DFT results

| Compound | Symmetry | Case | Functional | Remark | Result |
|---|---|---|---|---|---|
| AgTl₅O₂Te | No. 123 | - | GGA-PBEsol | - | density of electronic states g(E) within roughly 0.2 eV on either side of the Fermi level 0.211 states/eV per atom |
| Zn₃Co | No. 139 | in the CoNi₃ lattice | HISS | - | density of electronic states g(E) within roughly 0.2 eV on either side of the Fermi level 0.251 states/eV per atom; spin polarisation of the electronic states near the Fermi level -19.34 %; highest spin magnetic moment among all atomic sites 1.131 μ_B |
| SrZnSn2 | P21/m | (010) surface, 13.5 Å film | r2SCAN+D3(BJ)-ATM | - | density of electronic states g(E) within roughly 0.2 eV on either side of the Fermi level 0.303 states/eV per atom |
| Al₆PdCa | No. 123 | - | SG4 | - | density of electronic states g(E) within roughly 0.2 eV on either side of the Fermi level 0.296 states/eV per atom; polycrystalline shear modulus in the Voigt-Reuss-Hill approximation 38.27 GPa; E_Hill 99.19 GPa; c11 130.3 GPa; c12 39.92 GPa; c13 66.72 GPa |
| WV₃Ta₂ | No. 166 | - | GGA-PBEsol | - | density of electronic states g(E) within roughly 0.2 eV on either side of the Fermi level 0.566 states/eV per atom; polycrystalline shear modulus in the Voigt-Reuss-Hill approximation 88.37 GPa; E_Hill 235.3 GPa; c11 339.5 GPa; c12 174.6 GPa; c13 175.5 GPa |
| WNbO₄ | No. 10 | - | HSE | - | density of electronic states g(E) within roughly 0.2 eV on either side of the Fermi level 0.327 states/eV per atom |
| InNi₂Pt | No. 119 | - | optB86b-vdW+SOC | - | density of electronic states g(E) within roughly 0.2 eV on either side of the Fermi level 1.221 states/eV per atom |
| Cd₂Rb₂H₄ClF | No. 139 | - | LDA (VWN) | - | density of electronic states g(E) within roughly 0.2 eV on either side of the Fermi level 0.080 states/eV per atom |
| NiZrGe | No. 129 | - | OFR2 | - | density of electronic states g(E) within roughly 0.2 eV on either side of the Fermi level 0.500 states/eV per atom |
| PdHf₂N | No. 160 | - | BLYP | - | density of electronic states g(E) within roughly 0.2 eV on either side of the Fermi level 0.697 states/eV per atom; mean Fermi velocity ⟨vF⟩ 2.720 10⁵ m/s |
| La2Rh2Ag | P2/m | +2.4% biaxial strain in the (001) plane, other dimensions held | BEEF-vdW | - | density of electronic states g(E) within roughly 0.2 eV on either side of the Fermi level 0.582 states/eV per atom |
| AlAu₂Ca | No. 166 | (112̄0) surface plane, film thickness 4.5 Å | SG4 | doubtful | density of electronic states g(E) within roughly 0.2 eV on either side of the Fermi level 0.340 states/eV per atom |
| HfZrSnTe6 | P3m1 | - | TPSS | - | density of electronic states g(E) within roughly 0.2 eV on either side of the Fermi level 0.286 states/eV per atom |
| Hf3CoO | Cmcm | - | GGA-PBEsol | - | density of electronic states g(E) within roughly 0.2 eV on either side of the Fermi level 0.459 states/eV per atom |
| Ga₃As₂Sb | No. 156 | in the In₃As₂Sb lattice | r²SCAN | - | density of electronic states g(E) within roughly 0.2 eV on either side of the Fermi level 0.041 states/eV per atom |
| Ta₃V₅ | No. 123 | - | r²SCAN | - | density of electronic states g(E) within roughly 0.2 eV on either side of the Fermi level 1.544 states/eV per atom |